Simulation summary

PBEsol, with HSE06's band energies run on NaHoS2 (#166), carriers: electrons finished: HSE06 electron DOS effective mass = 1.28 m_e